Simulation summary

Hydrogen at an interstitial site in MgHg$_{2}$S$_{3}$ in #44 was studied in DFT-HSE06, where its donor level (+/0) above E$_{v}$ equals 1.53 eV and its donor level (+/0) below E$_{c}$ equals 0.01 eV. Within DD-RSH-CAM, substitutional titanium on the zinc site in IGZO in #160 (remark: further charges may be stable) is found to have a double donor level (2+/+) above E$_{v}$ of 3.76 eV. Within DD-RSH-CAM, substitutional antimony on the indium site in cubic diindium trioxide (Wyckoff site 8a, x = 0, y = 0, z = 0) (remark: further charges may be stable) is found to have a double donor level (2+/+) above E$_{v}$ of 3.60 eV, a double donor level (2+/+) below E$_{c}$ of 0.10 eV, a donor level (+/0) above E$_{v}$ of 3.67 eV and a donor level (+/0) below E$_{c}$ of 0.03 eV. Within DFT-HSE06, substitutional manganese on the calcium site in calcium hydroxide chloride in #186 is found to have a double donor level (2+/+) above E$_{v}$ of 0.66 eV, a double donor level (2+/+) below E$_{c}$ of 6.23 eV, a donor level (+/0) above E$_{v}$ of 1.80 eV, a donor level (+/0) below E$_{c}$ of 5.10 eV, a transition level (0/3-) above E$_{v}$ of 6.62 eV and a transition level (0/3-) below E$_{c}$ of 0.28 eV. Within DFT-HSE06, a strontium antisite on the hafnium site in perovskite strontium hafnium sulfide (remark: further charges may be stable) is found to have a transition level (0/2-) above E$_{v}$ of 0.99 eV and a transition level (0/2-) below E$_{c}$ of 1.33 eV. Manganese at an interstitial site in gallium mononitride was studied in r2SCAN with HSE06 band edges, where its triple donor level (3+/2+) above E$_{v}$ equals 0.14 eV, its triple donor level (3+/2+) below E$_{c}$ equals 3.05 eV, its double donor level (2+/+) above E$_{v}$ equals 2.55 eV, its double donor level (2+/+) below E$_{c}$ equals 0.64 eV, its donor level (+/0) above E$_{v}$ equals 2.89 eV and its donor level (+/0) below E$_{c}$ equals 0.30 eV. A defect pair of substitutional hafnium on the gallium site and substitutional carbon on the oxygen site in β-gallium sesquioxide was studied in PBE0 (remark: C_O–Hf_Ga(+5) may not be converged; the host may rearrange around C_O–Hf_Ga(+3); the host may rearrange around C_O–Hf_Ga(+5)), where its transition level (5+/3+) above E$_{v}$ equals 2.26 eV. Fe on Mg's site in MgZnSe2 in R3m was studied in r2SCAN+rVV10 with HSE06 band edges, where its donor level (+/0) above E$_{v}$ equals 1.12 eV and its donor level (+/0) below E$_{c}$ equals 1.64 eV. Within r2SCAN with HSE06 band edges, substitutional aluminum on the tin site in rutile tin(IV) oxide in #136 (remark: further charges may be stable) is found to have an acceptor level (0/-) above E$_{v}$ of 1.11 eV and an acceptor level (0/-) below E$_{c}$ of 1.73 eV. Within r2SCAN with HSE06 band edges, Eu on La's site in LaSiBO5 in P31 is found to have an acceptor level (0/-) above E$_{v}$ of 3.49 eV and an acceptor level (0/-) below E$_{c}$ of 3.68 eV. Sb on Te's site in marcasite-type RuTe2 in Pnnm was studied in DD-RSH-CAM (remark: further charges may be stable), where its acceptor level (0/-) above E$_{v}$ equals 0.01 eV and its acceptor level (0/-) below E$_{c}$ equals 0.94 eV. Within PBE0, a defect pair of substitutional tin on the zinc site and substitutional gallium on the zinc site in zinc monoxide is found to have a transition level (3+/+) above E$_{v}$ of 2.39 eV. Within DFT-HSE06, hydrogen at an interstitial site in W$_{7}$MoSe$_{16}$ in #187 is found to have a donor level (+/0) above E$_{v}$ of 1.17 eV and a donor level (+/0) below E$_{c}$ of 0.31 eV. Interstitial O in X2-Y2SiO5 in C2/c was studied in r2SCAN with HSE06 band edges (remark: further charges may be stable), where its double donor level (2+/+) above E$_{v}$ equals 0.97 eV, its double donor level (2+/+) below E$_{c}$ equals 5.54 eV, its donor level (+/0) above E$_{v}$ equals 1.09 eV, its donor level (+/0) below E$_{c}$ equals 5.42 eV, its transition level (0/2-) above E$_{v}$ equals 2.95 eV and its transition level (0/2-) below E$_{c}$ equals 3.56 eV. Within DFT-r2SCAN, C on P's site next to a vacancy of In in zinc-blende InP in F-43m (remark: C_P–v_In(0) can rearrange into a lower defect; C_P–v_In can rearrange into a lower defect) is found to have a transition level (0/3-) above E$_{v}$ of 0.87 eV. A defect pair of a germanium monovacancy and substitutional arsenic on the germanium site in argutite (germanium(IV) oxide) was studied in DFT-HSE06 (remark: the host may rearrange around As_Ge–v_Ge(0); As_Ge–v_Ge can rearrange into a lower defect), where its transition level (0/2-) above E$_{v}$ equals 1.49 eV and its transition level (0/2-) below E$_{c}$ equals 2.25 eV.